DFT results

## YAl<sub>7</sub>N<sub>8</sub> (space group Cm, #8)
r²SCAN results
electron Frohlich coupling: 0.698
electron polaron binding: 71 meV
electron polaron mass: 0.34 m_e
hole Frohlich coupling: 3.10
mean longitudinal polar phonon: 102 meV

## SrGaAsO (space group P63mc)
r²SCAN results
electron Frohlich coupling: 0.534
electron polaron binding: 20 meV
electron polaron mass: 0.14 m_e
hole Frohlich coupling: 0.938
hole polaron binding: 36 meV

## P<sub>2</sub>S<sub>7</sub> (space group P2<sub>1</sub>/c, #14)
r2SCAN+rVV10 and r2SCAN results
electron Frohlich coupling: 0.808
electron polaron binding: 33 meV
mean longitudinal polar phonon: 41 meV

## SrAu<sub>2</sub>O<sub>4</sub> (space group I4<sub>1</sub>/a, #88)
r²SCAN results
electron Frohlich coupling: 1.97
electron polaron binding: 79 meV
electron polaron mass: 3.2 m_e
mean longitudinal polar phonon: 39 meV

## LaZnPO (space group P4/nmm)
r²SCAN results
electron Frohlich coupling: 0.836
electron polaron binding: 36 meV
electron polaron mass: 0.31 m_e
hole Frohlich coupling: 1.29
hole polaron binding: 55 meV
hole polaron mass: 0.73 m_e

## ZnBeSe<sub>2</sub> (space group I-42d, #122)
r²SCAN results
electron Frohlich coupling: 0.513
electron polaron binding: 21 meV
electron polaron mass: 0.30 m_e
hole Frohlich coupling: 0.804
hole polaron binding: 33 meV
mean longitudinal polar phonon: 41 meV

## orthorhombic-I ZrO<sub>2</sub> (space group Pbca, #61)
r²SCAN results
electron Frohlich coupling: 2.71
electron polaron binding: 230 meV
electron polaron mass: 3.0 m_e

## Bi<sub>4</sub>Te<sub>5</sub>S (space group Cm, #8)
r2SCAN+rVV10 and r2SCAN results
electron Frohlich coupling: 0.414
electron polaron binding: 6.3 meV
electron polaron mass: 0.19 m_e
hole Frohlich coupling: 0.415
hole polaron binding: 6.4 meV
hole polaron mass: 0.20 m_e

## PtS<sub>2</sub> (space group Fd-3m, #227)
r²SCAN results
electron Frohlich coupling: 0.102
electron polaron binding: 4.0 meV
electron polaron mass: 0.40 m_e
mean longitudinal polar phonon: 40 meV

## AgBiS<sub>2</sub> (space group R-3m, #166)
r²SCAN results
electron Frohlich coupling: 0.748
electron polaron binding: 19 meV
electron polaron mass: 0.32 m_e
hole Frohlich coupling: 0.801
hole polaron binding: 21 meV
hole polaron mass: 0.36 m_e

## La<sub>2</sub>Ta<sub>2</sub>O<sub>7</sub>F<sub>2</sub> (space group C2/m, #12)
r²SCAN results
electron Frohlich coupling: 5.24
electron polaron binding: 409 meV
mean longitudinal polar phonon: 73 meV

## Mg4P6N12Se (space group I-43m)
r²SCAN results
electron Frohlich coupling: 1.15
electron polaron binding: 109 meV
electron polaron mass: 0.58 m_e
mean longitudinal polar phonon: 94 meV

## ferroelectric RDP (RbH<sub>2</sub>PO<sub>4</sub>)
r²SCAN results
electron Frohlich coupling: 3.37
electron polaron binding: 208 meV
electron polaron mass: 1.0 m_e
hole Frohlich coupling: 16.5
mean longitudinal polar phonon: 59 meV

## Mg(OH)F (space group Pnma, #62)
r²SCAN results
electron Frohlich coupling: 2.61
electron polaron binding: 209 meV
electron polaron mass: 0.83 m_e
hole Frohlich coupling: 7.02
mean longitudinal polar phonon: 77 meV

## MgSb4Se7 (space group P-3m1)
r2SCAN+rVV10 and r2SCAN results
electron Frohlich coupling: 0.509
electron polaron binding: 11 meV
electron polaron mass: 0.20 m_e
hole Frohlich coupling: 0.648
hole polaron binding: 14 meV
hole polaron mass: 0.34 m_e

## MgZrSe<sub>2</sub> (space group P6<sub>3</sub>/mmc, #194)
r²SCAN results
electron Frohlich coupling: 0.247
electron polaron binding: 8.1 meV
electron polaron mass: 0.66 m_e
mean longitudinal polar phonon: 34 meV